Compound & Space group & Case & experiment & Functional & Remark & Result \\
\hline
tetragonal Ga3 V5 & I4/mcm, tetragonal & - & - & r2SCAN+SOC & - & magnetic anisotropy constant 0.18 MJ/m³; magnetic anisotropy energy 0.031 meV per magnetic atom \\
tetragonal Au2 Pd9 Zr1 & P4/mmm, tetragonal & - & - & r2SCAN & - & plasma frequency 4.02 eV; rms Fermi velocity 3.70 ×10⁵ m/s; resistivity times mean free path 14.2 ×10⁻¹⁶ Ω m²; lowest plasma frequency 3.83 eV; highest plasma frequency 4.11 eV; resistivity times mean free path along best axis 13.1 ×10⁻¹⁶ Ω m² \\
orthorhombic C$_2$H$_6$O$_2$S & Cmcm, orthorhombic & - & - & r2SCAN+rVV10 & - & shear modulus 9.3 GPa; Young's modulus 22.9 GPa; Poisson ratio 0.23; density 1.59 g/cm³; hydrostatic bulk modulus 13.8 GPa; universal anisotropy index 0.36 \\
monoclinic Fe2 Ni1 O8 P2 & P2$_1$/c, monoclinic & neutral vacant Ni site (Va$_{\mathrm{Ni}}$), nickel-rich environment & - & r2SCAN+U & - & formation energy 1.83 eV \\
alpha-PbO2-type manganese(II) fluoride & - & at 300 kelvin & MnF2 (P42/mnm): thermal conductivity 7.7 W/(m K) (single crystal, along a, 300 K) & r2SCAN+U & - & lattice thermal conductivity 4.2 W/(m K); isotopically pure lattice thermal conductivity 4.2 W/(m K); lattice thermal conductivity in 100 nm grains 3.5 W/(m K); lattice thermal diffusivity 1.5 mm²/s; isochoric heat capacity 2.82 MJ/(m³ K); heat capacity weighted anharmonic linewidth percent of frequency 3.4 \\
tetragonal As1 Br1 O8 Pr4 & P4$_2$/m, tetragonal & - & - & r2SCAN & 4f levels left out & energy above hull 0.0 meV/atom; density 5.96 g/cm³ \\
monoclinic ordered K$_{0.5}$Na$_{0.5}$CuTe$_{0.25}$Se$_{0.75}$ & Cm, monoclinic & - & - & PBEsol & - & transverse speed of sound in a polycrystal 2.231 km/s; elastic Debye temperature 261.2 K \\
Sc2Po3 & C2/m & - & - & r2SCAN+rVV10 & - & colour CIELAB (L*) 71; colour CIELAB (a*) 3; colour CIELAB (b*) 5; colour CIELAB (C*) 6 \\